| formula | space group | method | result |
|---|---|---|---|
| Ag2FeO2F | C2/m, monoclinic | PBE+U | unit cell volume (Z = 4) 309.1 Å³ |
| SrTl | Pm-3m, cubic | MACE-MPA-0 (machine-learned potential) | unit cell volume 69.88 Å³; number of atoms in the cell 2; volume per atom 34.94 Å³ |
| NaBi2NbO6 | P4mm, tetragonal | SevenNet-l3i5 (machine-learned potential) | unit cell volume (10 atoms) 152.4 Å³; volume per atom 15.24 Å³ |
| Ti2GeN | P63/mmc, hexagonal | DFT (r2SCAN) | unit cell volume (8 atoms) 102.6 Å³ |
| ZrTi2Si2 | P4/mbm | PET-OMAD-S (machine-learned potential) | unit cell volume (10 atoms) 159.4 Å³; volume per atom 15.94 Å³ |
| PtTe | R-3m, rhombohedral | r2SCAN+rVV10 | unit cell volume (hexagonal axes) 275.0 Å³; number of formula units Z 6 |
| UBiPo | I4/mmm, tetragonal | r2SCAN+rVV10 | unit cell volume (12 atoms) 382.7 Å³ |
| Nb6TaZn | I4/mmm | DFT (r2SCAN) | unit cell volume (Z = 2) 282.7 Å³ |